Simulation summary

RhLa₂CaO₆ (space group R-3, no. 148), biaxially strained by -1.5% in the (0001) plane by OFR2 -> total magnetic moment per atom 0.10 Bohr magnetons per atom
FeBaKO₃ (space group Cmce, no. 64) by r2SCAN+U -> total magnetic moment per atom 0.00 Bohr magnetons per atom